{"compound": "Na2GaCrF8", "space_group": "Cmmm", "method": "r²SCAN with spin–orbit coupling", "spin magnetization [T]": 0.23}
{"compound": "FePd₅Ga₂", "space_group": "Pbam, no. 55", "method": "r²SCAN with spin–orbit coupling", "spin magnetization [T]": 0.39}
{"compound": "Fe₆Pd₅Pt", "space_group": "Immm, no. 71", "method": "r²SCAN with spin–orbit coupling", "spin magnetization [T]": 1.49}
{"compound": "Y2Fe2Co15", "space_group": "R-3m", "method": "r²SCAN with spin–orbit coupling", "spin magnetization [T]": 1.47}